Simulation summary

DFT (r2SCAN) predicts that barium hafnium ruthenium oxide (Ba₂HfRuO₆) (#225) has a NN Ru–O separation of 2.01 Å, a NN Hf–O separation of 2.08 Å and a NN Ba–O separation of 2.89 Å. the study of a defect in DD-RSH-CAM (with r²SCAN's lattice and size correction) gives interstitial Fe in rutile SnO2 (P42/mnm) a min(ET − EV, EC − ET) for the deepest defect level in DD-RSH-CAM of 1.37 eV. DFT (r2SCAN) predicts that intermetallic VAgGa (#129) has a mean V Bader volume of 12.0 Å^3, a mean Ag Bader volume of 18.2 Å^3 and a mean Ga Bader volume of 15.7 Å^3. DFT (r2SCAN) predicts that intermetallic CeZnGa (#194) has a G-modulus of 50.3 GPa, a Young's modulus of 119 GPa, a Poisson's ratio ν of 0.18, a ρ of 6.88 g cm⁻³, a bulk modulus of elasticity of 59.1 GPa and a universal anisotropic index of 0.79. r²SCAN+rVV10 with HSE06 band edges gives the VRh₃(110) [Pm3̄m]/hafnium silicate (101) [I4₁/amd] contact (remark: this method failed a lab check: a barrier's change between two metals on one substrate) an Ec − EF at the interface of 3.27 eV and an EF − Ev at the interface of 4.02 eV. PBE0 gives S_O-Ba_Hf in baddeleyite-type HfO₂ (remark: Ba_Hf–S_O(+4) may not be converged; the host may rearrange around Ba_Hf(0)) a pair binding energy (Ba_Hf⁰ + S_O⁺⁴ ⇌ (Ba_Hf–S_O)⁺⁴, > 0 is attractive) of 4.07 eV. DFT (r2SCAN) gives Mg3TcN4 (Pmn21) a mean atomic volume of 12.8 A^3/atom. r²SCAN+rVV10 with HSE06 band edges gives zirconium disulfide (0001) [P3̄m1]/cadmium cyanamide (112̄0) [R3̄m] a valence band lineup (ZrS₂ measured from CdCN₂) of -0.676 eV and a conduction band lineup (ZrS₂ measured from CdCN₂) of -2.60 eV.